GaAl5NAs5 (P3m1); hybrid DFT (HSE06); unit cell volume: 247.9 Å³; number of formula units Z: 1; volume per atom: 20.66 Å³